First-principles data

TlSe-type GaInTe2 was studied in rev-vdW-DF2, where its conventional cell volume equals 478.8 Å³, its number of atoms in the cell equals 16 and its volume per atom equals 29.93 Å³.
Within GGA-PBEsol, Rb2Pt [Fm-3m] is found to have a unit cell volume (Z = 4) of 461.5 Å³.
Rh4Sc3Zn [R-3m, No. 166] was studied in r²SCAN, where its conventional cell volume (hexagonal axes, Z = 3) equals 374.9 Å³.
Na2V3O6F5 [Cc] was studied in r²SCAN, where its volume of the conventional unit cell equals 776.3 Å³ and its number of atoms in the cell equals 64.
Within HSE, AlNaS4Sn [I-4, No. 82] is found to have a volume of the conventional unit cell of 368.6 Å³ and a number of formula units Z of 2.
vanadium monoxide [R-3m, No. 166] was studied in PBE+U, where its cell volume (hexagonal axes, Z = 15) equals 312.9 Å³.
Within PET-MAD-S 1.6 (machine-learned potential), F4K2Pt [P4/mmm, No. 123] is found to have a unit cell volume (Z = 1) of 127.4 Å³.
Au8GaSi2 [C2/m, No. 12] was studied in r²SCAN, where its cell volume (Z = 2) equals 392.5 Å³ and its volume per atom equals 17.84 Å³.